At the r2SCAN meta-GGA level, Pt3Pd2W [P2/m, No. 10] shows an energy above hull of 46 meV/atom, a cohesive energy of 5.71 eV/atom, a states at Fermi level of 0.75 per eV per atom, an unenhanced Sommerfeld coefficient of 10.56 mJ/(mol K²), a density of 17.96 g/cm³ and a formation energy with spin-orbit coupling of -0.163 eV/atom.
At the r2SCAN meta-GGA level, Pd5CoTe [P4/mmm, No. 123] shows an energy above hull of 31 meV/atom, a cohesive energy of 4.08 eV/atom, a states at Fermi level of 0.34 per eV per atom, an unenhanced Sommerfeld coefficient of 5.53 mJ/(mol K²), a density of 10.28 g/cm³ and a formation energy with spin-orbit coupling of -0.140 eV/atom.
At the r²SCAN+rVV10 level, ZnHoCsSe3 [Cmcm, No. 63] shows a vibrational entropy (50 K) of 43.2 J/(mol K), a vibrational entropy (100 K) of 106.8 J/(mol K), a vibrational entropy (200 K) of 196.2 J/(mol K), a vibrational entropy (298 K) of 253.2 J/(mol K), a vibrational entropy (600 K) of 355.8 J/(mol K) and a vibrational entropy (1000 K) of 432.0 J/(mol K).
At the r2SCAN meta-GGA level, AgY2Ge2 [P4/mbm, No. 127] shows an energy above hull of 47 meV/atom, a cohesive energy of 4.55 eV/atom, a states at Fermi level of 0.48 per eV per atom, an unenhanced Sommerfeld coefficient of 5.70 mJ/(mol K²) and a density of 6.59 g/cm³.
At the PBEsol+DMFT level, TaW2Mo [Immm] shows an electronic heat capacity coefficient γ of 3.732 mJ/(mol K²).
According to r²SCAN+rVV10, KGaCl4 (potassium tetrachlorogallate) [Pnna, No. 52] has an isochoric heat capacity (50 K) of 61.2 J/(mol K), an isochoric heat capacity (100 K) of 100.2 J/(mol K), an isochoric heat capacity (200 K) of 129.6 J/(mol K), an isochoric heat capacity (298 K) of 139.2 J/(mol K), an isochoric heat capacity (600 K) of 147.0 J/(mol K) and an isochoric heat capacity (1000 K) of 148.8 J/(mol K).
According to PET-OMAD-S (machine-learned potential), TiTaN2 [P-3m1] has an entropy at 298.15 K of 74.80 J/(mol K).
According to PBEsol+DMFT, Pt4VSSe9 [P3m1, No. 156] has an electronic heat capacity coefficient γ of 79.03 mJ/(mol K²).
At the r²SCAN+U+rVV10 level, Fe(NH3)2C2O4 [C2/c, No. 15] shows a vibrational entropy (50 K) of 21 J/(mol K), a vibrational entropy (100 K) of 63 J/(mol K), a vibrational entropy (200 K) of 144 J/(mol K), a vibrational entropy (298 K) of 210 J/(mol K), a vibrational entropy (600 K) of 363 J/(mol K) and a vibrational entropy (1000 K) of 504 J/(mol K).
At the r²SCAN+rVV10, harmonic level, sphalerite-type cadmium(II) selenide (CdSe) shows a ratio of the lowest phonon gap's upper edge to its lower (1 if there is no gap) by r2SCAN of 1.18, a zero-point energy by r2SCAN of 23.0 meV per atom and a vibrational entropy at 298 K by r2SCAN of 86.2 J/(mol K). Experimentally, CdSe (α, P63mc) has a standard entropy of 84.1 J/(mol K) (298.15 K, second-law evaluation of vapour pressures, Knudsen torsion effusion).
According to r2SCAN meta-GGA, MnCa5P4 [Cm, No. 8] has an isochoric heat capacity (50 K) of 56 J/(mol K), an isochoric heat capacity (100 K) of 141 J/(mol K), an isochoric heat capacity (200 K) of 211 J/(mol K), an isochoric heat capacity (298 K) of 230 J/(mol K), an isochoric heat capacity (600 K) of 244 J/(mol K) and an isochoric heat capacity (1000 K) of 248 J/(mol K).
According to r2SCAN meta-GGA, Sn3Rh7B2 [Cmmm, No. 65] has an energy above hull of 81 meV/atom, a cohesive energy of 5.41 eV/atom, a states at Fermi level of 0.33 per eV per atom, an unenhanced Sommerfeld coefficient of 9.4 mJ/(mol K²), a density of 10.54 g/cm³ and a formation energy with spin-orbit coupling of -0.382 eV/atom.